formula  symmetry  case  functional  remark  result
Tl<sub>3</sub>NpSe<sub>3</sub>  P2<sub>1</sub>/m  -  r2SCAN+rVV10  -  energy above hull 15 meV/atom; cohesive energy 3.82 eV/atom; density 7.92 g/cm³
Sr<sub>2</sub>Pd<sub>6</sub>BAs  R-3m  -  DFT-r2SCAN  -  states at the Fermi level per eV per atom of its element (Sr 4d) 0.27; states at the Fermi level per eV per atom of its element (Pd 4d) 0.35; states at the Fermi level per eV per atom of its element (B 2p) 0.44; states at the Fermi level per eV per atom of its element (As 4s) 0.026; states at the Fermi level per eV per atom of its element (As 4p) 0.80
Sc<sub>2</sub>TiAgN  P4/mmm  -  DFT-r2SCAN  -  log moment slope with log volume 4.61; hydrostatic bulk modulus 125 GPa
Hf<sub>2</sub>CoGa<sub>3</sub>  Cm  -  DFT-r2SCAN  -  states at the Fermi level 0.43 per eV per atom
ordered Cs<sub>0.5</sub>K<sub>0.5</sub>CdP  C2/m  -  HISS  -  calculated band gap 1.32 eV
Y<sub>2</sub>FeCo  Amm2  -  DFT-r2SCAN  -  mean Bader charge (Y) 1.43 e; mean Bader charge (Fe) -1.27 e; mean Bader charge (Co) -1.59 e
CuScSnSe2S  Cmcm  -  DFT-r2SCAN  -  density 5.53 g/cm³
Mg2AgZn16  R3m  -  DFT-r2SCAN  -  permittivity at 633 nm (ε1) -24; permittivity at 633 nm (ε2) 34
Ru<sub>2</sub>BC<sub>3</sub>  Fmm2  -  DFT-PBEsol  -  volume 8.7 Å³/atom
TlTiO(PO<sub>4</sub>)  Pna2<sub>1</sub>  -  DFT-r2SCAN  -  cohesive energy 5.61 eV per atom
P4bm Ba2TiSi2O8(110) on Pnma YCuS2(100)  -  -  r2SCAN+rVV10  -  work of separation 1.07 J/m²; shortest distance across 2.14 Å; interface dipole -1.12 eV
Ba<sub>2</sub>P<sub>2</sub>S<sub>6</sub>  P2<sub>1</sub>/c  -  r2SCAN+rVV10  -  shear modulus 14.6 GPa; Young's modulus 37.4 GPa; Poisson ratio 0.28; density 3.44 g/cm³; hydrostatic bulk modulus 26.3 GPa; universal anisotropy index 1.6
TiRhAs  Pnma  electrons as charge carriers  r2SCAN+SOC  The undoped crystal's own electrons and holes change the coefficient by 10 μV/K or more up to 10²⁰ per cm³ at 300 K, up to 10²¹ at 600 K and up to 10²¹ at 900 K, and the second set's often at heavier doping and lower temperature too. Those values, of which some even have their sign reversed, hang on the overlap, and on giving electrons and holes the same relaxation time. r2SCAN can close a real gap. HSE06 gives these bands no gap  Seebeck coefficient at 900 K (doping 1e+18 per cm³) 14 μV/K; Seebeck coefficient at 900 K (doping 1e+19 per cm³) 14 μV/K; Seebeck coefficient at 900 K (doping 1e+20 per cm³) 9 μV/K; Seebeck coefficient at 900 K (doping 1e+21 per cm³) -26 μV/K
SrRhBi2  P4/nmm  -  r2SCAN+rVV10  -  resistivity times mean free path along worst axis 148 ×10⁻¹⁶ Ω m²; spin polarisation of current 0.0 %
YCu<sub>5</sub>(10-10) on a SrNb<sub>6</sub>O<sub>16</sub>(010) substrate  -  -  r2SCAN+rVV10  -  shortest distance across 2.07 Å; interface dipole -1.80 eV
SiS  Cmc21  holes  HSE06+SOC  -  Seebeck coefficient at 900 K (doping 1e+18 per cm³) 394 μV/K; Seebeck coefficient at 900 K (doping 1e+19 per cm³) 397 μV/K; Seebeck coefficient at 900 K (doping 1e+20 per cm³) 210 μV/K; Seebeck coefficient at 900 K (doping 1e+21 per cm³) 69 μV/K